Simulation summary

Q: What does Boltzmann transport at a constant relaxation time (r²SCAN's bands fitted to HSE06's, with spin-orbit coupling) give for hexagonal GeSb2Te4 (R-3m) (temperature: 600, bands: hse06)?
A: The Seebeck coefficient without doping at 600 K is 53 μV/K.